First-principles data

[SevenNet-0 (machine-learned potential)] AlInS3 (space group Pm-3m) (remark: without LO-TO splitting): top zone-centre optical mode = 406 cm^-1
[r2SCAN+U+rVV10 shifted to the HSE06 gap] CrO5P (space group P4/n): static refractive index n(0) = 2.07, clamped-ion dielectric permittivity ε(∞) = 4.29, refractive index at 589 nm = 2.16, double refraction at long wavelengths = 0.115, birefringence Δn at 589 nm = 0.112, Abbe no. = 16
[r2SCAN+U and HSE06] CaNi3O14P4 (space group P21/c): highest infrared-active longitudinal optical mode frequency = 1240 cm^-1
[r2SCAN+rVV10] Ce2Cs2Se6Sn (space group C2/m): main component Vzz of the EFG tensor at Cs = -10.3 ×10²¹ V/m², η of the EFG at Cs = 0.23, modulus of the cesium nuclear quadrupole coupling e²Qq/h = 0.851 MHz, highest Cs NQR frequency = 0.181 MHz, main component Vzz of the EFG tensor at Sn = -1.47 ×10²¹ V/m², η of the EFG at Sn = 0.35
[r²SCAN] Na2PtH4 (space group I4/mmm): me* in the ab plane = 0.67 mₑ, me* along c = 0.43 mₑ
[r2SCAN+rVV10 with HSE06 band edges] I-42d CdSnAs2(101) grown on I4/mmm Ba2ZnN2(110): valence band offset Ev(CdSnAs2) − Ev(Ba2ZnN2) = 0.30 eV, conduction band offset Ec(CdSnAs2) − Ec(Ba2ZnN2) = -0.69 eV
[HSE06 with spin–orbit coupling] Sc2GaF9 (space group P-3m1), holes: Seebeck coefficient (1e+18 cm⁻³ doping, 300 K) = 812 μV K⁻¹, Seebeck coefficient (1e+19 cm⁻³ doping, 300 K) = 614 μV K⁻¹, Seebeck coefficient (1e+20 cm⁻³ doping, 300 K) = 415 μV K⁻¹, Seebeck coefficient (1e+21 cm⁻³ doping, 300 K) = 218 μV K⁻¹
[r²SCAN] Mg2Pd9Sc (space group P4/mmm) (remark: metallic, and in good metals electrons carry most of the heat): bulk/shear modulus ratio = 3.31, vl = 4.67 km/s, shear sound velocity = 2.17 km/s, mean acoustic wave velocity = 2.44 km/s, Debye temperature TD = 292 K, minimal lattice thermal conductivity (k_min) = 0.81 W/(m K)